SnGeS2 in P2_1/m by rev-vdW-DF2 => volume of the conventional unit cell 183.0 Å³, number of formula units Z 2
NaCl-type barium telluride by DFT (PBEsol) => volume of the conventional unit cell (Z = 4) 335.4 Å³
m-lithium zirconate by r2SCAN meta-GGA => volume of the conventional unit cell 242.6 Å³, number of formula units Z 4
CaIr2Al2 intermetallic in I4/mmm by r2SCAN meta-GGA => volume of the conventional unit cell 181.2 Å³, number of atoms in the cell 10
cesium tantalum telluride CsTa3Te3 in P6_3/m by r2SCAN+rVV10 => volume of the conventional unit cell 426.7 Å³, number of formula units Z 2
tin molybdenum sulfide SnMoS4 in Cm by r2SCAN+rVV10 => volume of the conventional unit cell 246.7 Å³, number of formula units Z 2
lithium barium beryllium boride Li6Ba6BeB47 in P4mm by r2SCAN meta-GGA => volume of the conventional unit cell 628.2 Å³, number of atoms in the cell 60
Y5BiP4 in I4/m by r2SCAN+rVV10 => volume of the conventional unit cell 487.6 Å³, number of atoms in the cell 20
Ge2HfSiN4O2 in P1 by DFT (PBE) => volume of the conventional unit cell 152.6 Å³, number of atoms in the cell 10, volume per atom 15.26 Å³
Cd4Se3Te in R3m by BEEF-vdW => volume of the conventional unit cell (hexagonal axes) 772.3 Å³, number of formula units Z 3
Sc4FeZnAlGa in R3m by DFT (PBEsol) => volume of the conventional unit cell (hexagonal axes, 24 atoms) 415.5 Å³, volume per atom 17.31 Å³
ordered MgS0.8Te0.2 in I-4 by MACE-MPA-0 (machine-learned potential) => volume of the conventional unit cell (20 atoms) 503.4 Å³, volume per atom 25.17 Å³